DFT results

## C14H10Cl3NO4 (C2, monoclinic)
r2SCAN+rVV10 results
electric field gradient (EFG) Vzz at nitrogen nuclei: 2.96 ×10²¹ V/m²
quadrupole asymmetry parameter for nitrogen: 0.32
absolute value of the nuclear quadrupole coupling constant of nitrogen: 1.46 MHz
highest nuclear quadrupole resonance frequency of nitrogen: 1.21 MHz